Computed values

Task: estimate the r2SCAN result for MgHf5N6 (C2/m).
Answer: elastic tensor component C$_{46}$ 28.6 GPa

Q: What does Boltzmann equation in PBEsol give for SnGe$_{4}$Te$_{4}$Se (R3m, No. 160) (temperature: 300)?
A: The mean κ$_{L}$ at 300 K (BTE, PBEsol) is 2.30 W/(m·K), the lattice thermal conductivity along the least conductive direction at 300 K (BTE, PBEsol) is 1.95 W/(m·K), the max/min anisotropy ratio of κ$_{lat}$ at 300 K from Boltzmann transport calculations using the PBEsol functional is 1.27, the mean relative phonon linewidth at 300 K (BTE, PBEsol) is 2.32 % and the coherence fraction κ$_{C}$/κ$_{L}$ at 300 K (PBEsol, BTE) is 14.97 %.

Task: estimate the r2SCAN result for CaPd2In (Fm-3m).
Answer: bulk modulus 92 GPa

Task: estimate the r2SCAN+SOC result for AgGaTeSe (I2$_{1}$2$_{1}$2$_{1}$, No. 24) (remark: The undoped crystal's own electrons and holes change the coefficient by 10 μV/K or more up to 10¹⁸ per cm³ at 900 K, and the second set's often at heavier doping and lower temperature too. Those values hang on the gap, and on giving electrons and holes the same relaxation time. r2SCAN usually makes a gap too narrow. HSE06 gives these bands a gap of 1.18 eV).
Answer: intrinsic Seebeck coefficient along the a axis at 600 K -426 uV/K, intrinsic Seebeck coefficient along the a axis at 900 K -297 uV/K, Seebeck coefficient along b at zero doping and T = 600 K -448 uV/K, Seebeck coefficient along b at zero doping and T = 900 K -304 uV/K, thermopower S (undoped, c direction, 600 K) -450 uV/K and thermopower S (undoped, c direction, 900 K) -318 uV/K

Q: What does r2SCAN+U give for KNiAsO$_{4}$ (R$\bar{3}$, No. 148) (at a temperature of 300 K)?
A: The cubic anharmonic force as a percentage of the harmonic force at classical thermal displacements is 17, the 4ph percentage of the scattering rate of heat-carrying modes is 9 and the percentage contribution of tunneling to thermal conductivity is 5.

Task: estimate the r2SCAN result for Li$_{4}$CuPu$_{3}$Se$_{8}$ (C2/m, No. 12).
Answer: mean atoms-in-molecules (AIM) charge on Li 0.91 e, mean atoms-in-molecules (AIM) charge on Cu 0.63 e, mean atoms-in-molecules (AIM) charge on Pu 1.76 e and mean atoms-in-molecules (AIM) charge on Se -1.19 e

Task: estimate the r2SCAN result for Ba$_{3}$La$_{2}$Ti$_{2}$Nb$_{2}$O$_{15}$ (P$\bar{3}$m1, No. 164).
Answer: in-plane (ab) electron effective mass 1.3 m₀

Q: What does r2SCAN give for AgMnCrS$_{4}$ (Imma, No. 74)?
A: The net spin moment is 0.86 Bohr magnetons per atom.

Q: What does r2SCAN with dielectric-dependent hybrid r2SCAN band edges give for amorphous Si3N4 on Al0.25Ga0.75N(0001) (remark: this method missed its lab check)?
A: The VBM of the semiconductor relative to the insulator is -0.89 eV and the E$_{c}$(insulator) − E$_{v}$(semiconductor) is 5.70 eV.

Task: estimate the r2SCAN result for CaTiTeO$_{6}$ (P312, No. 149).
Answer: bulk modulus 111 GPa

Task: estimate the r2SCAN result for TaNbIr2 (P4/mmm).
Answer: minimum niobium–iridium bond distance d$_{min}$ 2.80 Å and minimum tantalum–iridium bond distance d$_{min}$ 2.80 Å

Task: estimate the MACE-MPA-0 (machine-learned potential) result for Al2S3 (I41md) (on the lattice of Al2Se3).
Answer: elastic tensor component C$_{44}$ 15.62 GPa, Hill-averaged Poisson ratio 0.143, longitudinal sound velocity v$_{l}$ (polycrystalline) 4.785 km s⁻¹, polycrystalline transverse sound velocity 3.088 km s⁻¹ and Debye characteristic temperature from elastic data 330.6 K

Q: What does r2SCAN+SOC give for Cs$_{3}$AcV$_{2}$S$_{8}$ (P$\bar{3}$m1, No. 164)?
A: The spin-orbit-induced spin splitting in the valence band is 0.00 meV, the linear-in-k valence-band spin-splitting parameter is 0.00 eV Å, the magnitude of the conduction-band spin splitting is 0.00 meV and the spin-splitting coefficient α for conduction electrons is 0.00 eV Å.

Q: What does SevenNet-0 (machine-learned potential) give for ordered Mg$_{0.25}$Cd$_{0.75}$O (Pmmm, No. 47)?
A: The bulk modulus is 139 GPa.

Q: What does r2SCAN give for Sc3IrC4 (Immm)?
A: The main component V$_{zz}$ of the EFG tensor at C is 1.88 ×10²¹ V/m² and the C quadrupolar asymmetry parameter η$_{Q}$ is 0.83.

Q: What does SevenNet-l3i5 (machine-learned potential) give for Ti$_{3}$Pt$_{2}$NiSi$_{3}$ (Cc, No. 9)?
A: The E$_{form}$ is -0.92 eV atom⁻¹.